We ran r²SCAN on LuCu4 in #87 and found that its volume of the unit cell is 142.0 Å³, its number of formula units Z is 2 and its volume per atom is 14.20 Å³.
We ran rVV10 on PbHgTe2 in #156 and found that its volume of the unit cell is 169.3 Å³, its number of atoms in the cell is 4 and its volume per atom is 42.32 Å³.